Computed values

When Cu6Sr2P5 [I4/mmm] is calculated with r²SCAN, the density is 5.75 g/cm³, the energy above competing phases is 13 meV/atom, the cohesive energy is 3.91 eV/atom and the states at Fermi level is 0.19 per eV per atom.